We ran r2SCAN on the (11-22) surface of HoHSe (P-6m2) (ending in half a plane of HoHSe over HoHSe) and found that its outer atoms move out from slab middle (H) is 0.36 Å, its outer atoms move out from slab middle (Ho) is -0.19 Å and its outer atoms move out from slab middle (Se) is 0.08 Å. When the (001) surface of Ca5Ga3 (I4/mcm) (ending in half a plane of Ga over 2 Ca) is calculated with r2SCAN, the outer atoms move out from slab middle (Ga) is -0.92 Å. When the Ba1 F7 Fe1 Mn1(010) surface (P21/c) (terminated by F over F) is calculated with r2SCAN+U, the outer atoms move out from slab middle (F) is -0.10 Å. We ran r2SCAN on the (011) surface of LiIrB (Fddd) (ending in half a plane of Li over Ir) and found that its outer atoms move out from slab middle (Li) is -0.06 Å.